Computed values

According to r²SCAN+rVV10 shifted to the HSE06 gap, SrSeS₂ (C2/c) has a refractive index (589 nm, 41° from c) of 2.06, a n(589 nm) at 11° from the a axis of 2.94 and a nb(589 nm) of 2.99.
At the r²SCAN shifted to the HSE06 gap level, TlRuS₂O₈ (C2/m) shows a refractive index (589 nm, nearly ⊥ bc plane) of 1.80, a refractive index (589 nm, 6° from c) of 1.88 and a nb(589 nm) of 1.96.
At the r²SCAN shifted to the HSE06 gap level, K₃YbB₂O₆ (Pnnm) shows a refractive index at 589 nm for light polarized along a of 1.56, a nb(589 nm) of 1.60 and a nc(589 nm) of 1.60.
At the r²SCAN+rVV10 shifted to the HSE06 gap level, AgYBaTe₂Se (Cmcm) shows a refractive index at 589 nm for light polarized along a of 3.18, a nb(589 nm) of 3.11 and a nc(589 nm) of 3.01.
At the r²SCAN+rVV10 shifted to the HSE06 gap level, HgSr₂P₂ (Cmc2₁) shows a refractive index at 589 nm for light polarized along a of 3.64, a nb(589 nm) of 3.60 and a nc(589 nm) of 3.57.
At the r²SCAN+rVV10 shifted to the HSE06 gap level, ZnLaFrSe₃ (Cmcm) shows a refractive index at 589 nm for light polarized along a of 2.44, a nb(589 nm) of 2.31 and a nc(589 nm) of 2.45.
According to r²SCAN shifted to the HSE06 gap, BaAgSe₂O₈ (P1̄) has a real part of the refractive index at 589 nm with the electric field 55° off the b axis of 1.82, a refractive index (589 nm, 23° from c) of 2.06 and a n(589 nm) at 21° from the a axis of 2.15.
At the r²SCAN+rVV10 shifted to the HSE06 gap level, C₆H₁₂N₂O₅ (C2/c) shows a refractive index (589 nm, 23° from c) of 1.56, a nb(589 nm) of 1.57 and a n(589 nm) at 33° from the a axis of 1.64.
According to r²SCAN+rVV10 shifted to the HSE06 gap, AgB2AsO6 (C2/c) has a n(589 nm) at 47° from the a axis of 1.76, a nb(589 nm) of 1.80 and a refractive index (589 nm, 26° from c) of 1.82.
At the r²SCAN+rVV10 shifted to the HSE06 gap level, K3YU2Te6 (C2/m) shows a refractive index at 589 nm for light polarized along a of 2.20, a nb(589 nm) of 2.20 and a refractive index n for 589 nm light polarised normal to (001) of 2.33.
According to r²SCAN+rVV10 shifted to the HSE06 gap, LuCs₂P₂S₇ (C2) has a n(589 nm) at 24° from the a axis of 2.17, a nb(589 nm) of 2.25 and a refractive index (589 nm, 45° from c) of 2.29.
At the r²SCAN shifted to the HSE06 gap level, Ga₉RbCs₂ (I4̄m2) shows a refractive index perpendicular to the c axis at 589 nm of 4.18 and a nc(589 nm) of 5.53.